Computed values

Compound & Space group & Case & Functional & Remark & Result \\
\hline
BaHLi2P & Cmcm & - & r2SCAN & - & energy separation ΔE to the next valence band 0.06 eV \\
C18H17FO2S & P-1 & - & r2SCAN+rVV10 & - & formation energy per atom -0.2 eV per atom \\
Rb2InBiI6 & Fm-3m & - & PBEsol & - & median energy of optical excitations 1.732 eV \\
S4Se4Sn3Zr & C2/m & S-site As (As_S) (next to 3 Sn), 1 in 8 & PBEsol & - & substitution energy 1.4 eV \\
tricalcium tungstate & P2_1/c & (100) face & r2SCAN & perhaps lowered by a distortion & surface energy γ 1.2 J m⁻² \\
IrLa2Pt3Si4 & P-4m2 & - & r2SCAN & metallic, and in good metals electrons carry most of the heat & Pugh's ductility index (B/G) 2.73; longitudinal speed of sound 4.64 km s⁻¹; vt 2.30 km s⁻¹; average speed of sound 2.58 km s⁻¹; Debye temperature 293 K; κ_min 0.75 W/m·K \\
HfZrO4 & P-4m2 & - & r2SCAN & - & energy above the convex hull 38 meV atom⁻¹; cohesive energy of the solid 7.64 eV per atom; density 8.25 g cm⁻³; heat of formation with spin-orbit effects included -3.731 eV per atom \\
CeRb2Se4Th & P2/m & - & HSE06 & - & calculated electronic band gap 0.0 eV \\
Ba3SeTe2 & Immm & - & r2SCAN+rVV10 & - & formation energy per atom -2.2 eV per atom \\
FeNi14Ti & P4/mmm & - & r2SCAN & - & mean Bader effective charge QB of Ti 1.43 e; mean Bader effective charge QB of Fe 0.56 e; mean Bader effective charge QB of Ni -0.14 e \\
Au3FePd6 & P2_1/m & - & r2SCAN & - & DOS at the Fermi level (SOC included) 0.56 per eV per atom \\
K2Cd(SeO3)2 & R-3m & - & r2SCAN & - & ∂Eg/∂p 93.0 meV/GPa; calculated volumetric deformation potential of the energy gap -4.55 eV; calculated hydrostatic deformation potential of the lowest direct gap (dE/d ln V) 0.03 eV; bulk modulus B 48.9 GPa \\
Ca2O6RhSn & P2_1/c & at 600 K & r2SCAN & - & κph 3.7 W/m·K; κ_lat without phonon-isotope scattering 3.7 W/m·K; κph with boundary scattering for 100 nm grains 3.1 W/m·K; lattice thermal diffusivity αL 1.1 mm²/s; ρc_v 3.27 MJ/(m³ K); heat-capacity-weighted phonon–phonon linewidth in per cent of frequency 3.7 \\
VWZr & Imma & +2.4% uniaxial strain along [001] & r2SCAN+rVV10 & - & average DOS within approximately ±0.2 eV of the Fermi level 1.198 states/eV per atom \\
Br6CdRbTb & P-31c & - & r2SCAN+rVV10 & - & m*_DOS (electrons) 1.1 m0; NC (300 K) 2.8e+19 cm^-3; splitting between the lowest and second-lowest conduction bands 0.00 eV; hole mass 6.7 m0; hole density-of-states effective mass 9.0 m0; VB effective density of states at room temperature 6.8e+20 cm^-3 \\
MoScV4 & F-43m & - & HSE06 & - & wavenumber of the lowest-lying optical phonon at the Brillouin zone centre (negative if imaginary) -116.8 1/cm \\
C15 Laves phase BaPd2 & Fd-3m & electrons & HSE06 + spin-orbit coupling & - & thermopower at 900 K for a doping level of 1e+18 cm⁻³ -43 uV/K; thermopower at 900 K for a doping level of 1e+19 cm⁻³ -43 uV/K; thermopower at 900 K for a doping level of 1e+20 cm⁻³ -47 uV/K; thermopower at 900 K for a doping level of 1e+21 cm⁻³ -64 uV/K \\
a-Ge20Te21Se59 & - & - & r2SCAN+rVV10 & a learned potential made the glass; its conductivities tend to be high & Cahill–Pohl κ_min at room temperature 0.24 W/m·K; glass-limit thermal conductivity from Cahill's formula for T ≫ ΘD 0.24 W/m·K; vL 2.10 km s⁻¹; transverse sound speed cT 1.13 km s⁻¹ \\
Co2GaZn & P4/mmm & - & r2SCAN & - & electric field gradient Vzz at Co 0.11 ×10²¹ V/m²; EFG asymmetry parameter η at the Co site 0.67; magnitude of e²qQ/h at the Co site 1.13 MHz; highest zero-field quadrupole resonance frequency of the Co nuclei 0.231 MHz; electric field gradient Vzz at Zn 0.92 ×10²¹ V/m²; EFG asymmetry parameter η at the Zn site 0.80 \\
LiTlNbF6 & P-31c & - & r2SCAN & - & formation energy per atom -3.0 eV per atom \\
O6SbY3 & R-3 & - & r2SCAN & - & shear elastic modulus 55 GPa; E 147 GPa \\
AlCo4 & I4/m & - & PBEsol+DMFT at 600 K with a fixed double counting, paramagnetic & - & gap in the paramagnetic DMFT spectral function 0.0 eV; effective mass enhancement from dynamical mean-field theory 2.00; DMFT Sommerfeld coefficient per mole of formula units 51.3 mJ/(mol K²); largest instantaneous local magnetic moment along one axis from DMFT 1.54 μB; largest long-lived local moment along one axis in paramagnetic DMFT 0.61 μB \\
monoclinic hafnium oxide & P2_1/c & Ca–Ca defect pair (Ca_Hf–Ca_Hf) & HSE06 & shallow levels aren't counted & most negative thermodynamically stable charge state -4 e \\
thulium nitrate & P2_1/c & - & r2SCAN+rVV10 & - & mean Tm Bader volume 11.7 Å³; mean N Bader volume 5.6 Å³; mean O Bader volume 13.8 Å³ \\